Simulation summary

r2SCAN meta-GGA gives O₃PTl (No. 19) a total spin moment of 0.00 μB per formula unit.

r2SCAN meta-GGA predicts that CuO₄TlZn₂ (No. 121) has a magnetic moment of 0.00 μB per formula unit.

r2SCAN meta-GGA gives V4Mn4C (P4/mmm) a magnetic moment per formula unit of 3.1 μB.

r2SCAN meta-GGA predicts that O₆PbRuSr₂ (No. 123) (remark: another spin order may be lower) has a magnetic moment per formula unit of 2.52 μB.

r2SCAN meta-GGA predicts that AsCo₂O₆ (No. 12) has a magnetic moment of 1.00 μB/formula unit.

r2SCAN meta-GGA predicts that LaPS (No. 62) has a total magnetic moment per formula unit of 0.00 μB.

r2SCAN meta-GGA gives Ba₄Cu₆NiO₁₅Y₂ (No. 65) a magnetic moment of 0.00 μB per formula unit.

r2SCAN meta-GGA predicts that B₂Ti (No. 141) has a total spin moment of 0.00 μB/formula unit.

MS-B86bl gives SrPuO4 (R-3m) (remark: another spin order may be lower) a net magnetisation per formula unit of 2.00 Bohr magnetons.

r²SCAN+rVV10 predicts that MoSi2-type Ti2Zn (I4/mmm) has a total spin moment of 0.00 μB per formula unit.

r2SCAN meta-GGA predicts that CoNi3B2 (Fmm2) (remark: other calculations of this phase find no net moment) has a magnetic moment of 1.57 μB per formula unit.

r2SCAN meta-GGA predicts that Sc3Ti5N8 (R-3m) has a total spin moment of 0.00 μB per formula unit.

r2SCAN meta-GGA predicts that Mg4In2Ga5 (P2/m) has a total spin moment of 0.00 μB/formula unit.

r²SCAN+rVV10 gives C₉CsGaTe₂ (No. 10) a magnetic moment per formula unit of 0.00 μB.

PBE0 gives CoO₃₂Y₁₅ (No. 8) (remark: the magnetic order is undecided) a total spin moment of 4.00 μB/formula unit.

r2SCAN meta-GGA gives CoMnN₂ (No. 115) a magnetic moment of 0.03 μB per formula unit.

DFT (PBE) predicts that NiSi₂Sr (No. 63) has a total spin moment of 0.00 μB/formula unit.

r2SCAN meta-GGA predicts that CsCl-type AlGd has a net moment per formula unit of 0.00 μB.

rMS-RPBEl gives MnIr2Al3 (P4/mmm) (remark: other calculations of this phase find no net moment) a total magnetic moment per formula unit of 1.60 μB.

r2SCAN meta-GGA gives I₆Pb₂Ru (No. 162) a total spin moment of 0.00 μB per formula unit.

r2SCAN meta-GGA gives C₃S₂Sc₆ (No. 12) a total magnetic moment per formula unit of 0.78 μB.

r²SCAN+rVV10 gives As₂Ra₂Zn (No. 72) a magnetic moment per formula unit of 0.00 μB.

r²SCAN+rVV10 predicts that GdAtCl2 (C2/m) has a magnetic moment of 0.00 μB per formula unit.

r2SCAN meta-GGA gives F₆MnNp (No. 11) a magnetic moment of 8.0 μB per formula unit.